Simulation summary

At the r²SCAN level, In2PdY in I4mm, #107 shows a shear modulus of 44.8 GPa, a Young modulus of 115 GPa, a Poisson's ratio σ of 0.29, a crystal density of 8.11 g/cm^3, a B of 90.2 GPa and an A^U of 0.16. According to r²SCAN, cubic antiperovskite ClNa3O has a shear modulus of 25.7 GPa, a Young modulus of 62.7 GPa, a Poisson's ratio σ of 0.22, a crystal density of 2.24 g/cm^3, a B of 37.3 GPa and an A^U of 0.25.